r2SCAN run on BiZn2Rh5La2 in P4/mbm, tetragonal finished: zinc 3d occupation number per atom = 9.9, Zn 3d-band center vs. EF (occupied states) = -7.31 eV, bismuth 6s occupation number per atom = 1.7, Bi 6s-band center vs. EF (occupied states) = -11.47 eV, bismuth 6p occupation number per atom = 3.3, Bi 6p-band center vs. EF (occupied states) = -3.48 eV
r2SCAN+rVV10 run on TlKAsSe3 in Pmmn, orthorhombic finished: unscreened intraband plasma energy = 2.55 eV, smallest principal value of unscreened ħω_p = 0.19 eV, lowest plasmon excitation energy = 1.66 eV, threshold photon energy ħω_ib for interband absorption = 0.51 eV, photon-energy span of the clear window above the plasmon = 0.06 eV, solar absorptance of an opaque sample = 69 %
r2SCAN run on Cu3ScO6 in C2/m finished: atomic volume = 11.8 Å³ per atom
r2SCAN+rVV10 shifted to the HSE06 gap run on C12H7LaN2O7 in Cc, monoclinic finished: n(589 nm) at 12° from c = 1.63, index of refraction at 33° to the a-axis for a wavelength of 589 nm = 2.15, nb(589 nm) = 2.28
PBEsol run on PdRh7 in Fm-3m, cubic, indium at the palladium position, 1 in 4 finished: substitution energy = -0.63 eV
r2SCAN+rVV10 run on Cd0.257Zn0.743Se in F-43m, cubic, randomly substituted solid solution finished: atomic volume = 23.8 Å³ per atom
r2SCAN+rVV10 with HSE06 band edges run on CuAu-I In0.5Al0.5As, tin at the indium position, in the growth that favours it most finished: energy of formation for net charge +1 with the electron chemical potential at the VBM = -0.63 eV, energy of formation for net charge 0 with the electron chemical potential at the VBM = 0.89 eV, energy of formation for net charge -1 with the electron chemical potential at the VBM = 2.89 eV
r2SCAN+rVV10 run on Au2La2Sb in P4/mbm, tetragonal finished: interband imaginary permittivity ε″ at 3 eV = 11, interband imaginary permittivity ε″ at 5 eV = 6.8
r2SCAN run on AlZn7La2 in P-4m2, tetragonal finished: position of the reflectivity dip = 690 nm, reflectivity at the dip wavelength = 54 %
r2SCAN+rVV10 run on a-Ge–Sb–Se (35 at.% Ge, 26 at.% Sb and 39 at.% Se) (remark: a learned potential made the glass; this method failed its lab check; its conductivities tend to be low) finished: Allen–Feldman thermal conductivity κAF at T = 100 K = 0.165 W m-1 K-1, Allen–Feldman thermal conductivity κAF at T = 150 K = 0.174 W m-1 K-1, Allen–Feldman thermal conductivity κAF at T = 200 K = 0.178 W m-1 K-1, Allen–Feldman thermal conductivity κAF at T = 250 K = 0.180 W m-1 K-1, Allen–Feldman thermal conductivity κAF at T = 400 K = 0.182 W m-1 K-1, Allen–Feldman thermal conductivity κAF at T = 500 K = 0.183 W m-1 K-1
r2SCAN+rVV10 with HSE06 band edges run on rock-salt SrSe, lithium at the strontium position (remark: further charges may be stable) finished: ZPL of the conduction-band-to-defect transition (initial charge state 0) = 2.57 eV, reorganisation energy λ for electron capture by a centre of charge 0 = 0.43 eV, average vibrational quantum for electron capture by a centre of charge 0 = 21 meV, lower limit of the Huang-Rhys parameter for electron capture at q = 0 = 20.1, classical CC-diagram barrier to nonradiative electron trapping by a defect of charge 0 = 2.68 eV, peak photon energy emitted if electron capture by the 0 charge state is radiative = 2.14 eV
r2SCAN run on CaAg2HfF8 in Pmmm finished: hydrostatic pressure coefficient of the energy gap = -4.0 meV/GPa, computed hydrostatic deformation potential of the gap (dE_g/dlnV) = 0.31 eV, computed rate of change of the minimum vertical gap with the natural logarithm of volume = 0.35 eV, inverse volume compressibility = 78.1 GPa